{"compound": "As2 S1 Te2", "space_group": "No. 2", "system": "holes", "method": "HSE06+SOC", "Seebeck coefficient (1e+18 cm⁻³ doping, 600 K) [μV/K]": 571, "Seebeck coefficient (1e+19 cm⁻³ doping, 600 K) [μV/K]": 389, "Seebeck coefficient (1e+20 cm⁻³ doping, 600 K) [μV/K]": 200, "Seebeck coefficient (1e+21 cm⁻³ doping, 600 K) [μV/K]": 66}
{"compound": "K1 Na1 O4 S1", "space_group": "No. 156", "system": "electrons", "method": "HSE06+SOC", "Seebeck coefficient (1e+18 cm⁻³ doping, 600 K) [μV/K]": -507, "Seebeck coefficient (1e+19 cm⁻³ doping, 600 K) [μV/K]": -311, "Seebeck coefficient (1e+20 cm⁻³ doping, 600 K) [μV/K]": -134}
{"compound": "Ag3 Ga3 Se8 Si1", "space_group": "No. 81", "system": "electrons", "method": "HSE06+SOC", "Seebeck coefficient (1e+18 cm⁻³ doping, 600 K) [μV/K]": -358, "Seebeck coefficient (1e+19 cm⁻³ doping, 600 K) [μV/K]": -174, "Seebeck coefficient (1e+20 cm⁻³ doping, 600 K) [μV/K]": -54}
{"compound": "O2 S1 Se1 Sr2 Zn2", "space_group": "No. 156", "system": "holes", "method": "HSE06+SOC", "Seebeck coefficient (1e+18 cm⁻³ doping, 600 K) [μV/K]": 533, "Seebeck coefficient (1e+19 cm⁻³ doping, 600 K) [μV/K]": 336, "Seebeck coefficient (1e+20 cm⁻³ doping, 600 K) [μV/K]": 153, "Seebeck coefficient (1e+21 cm⁻³ doping, 600 K) [μV/K]": 67}